DFT results

crystal	system	functional	remark	binding energy (positive if they attract) (N_O(+4) + Sr_Hf(0) → N_O–Sr_Hf(+4)) [eV]
monoclinic HfO2	strontium–nitrogen defect pair (Sr(Hf)–N(O))	HSE06	the host may rearrange around N_O–Sr_Hf(+4); N_O–Sr_Hf(+4) may not be converged; the host may rearrange around Sr_Hf(0)	1.89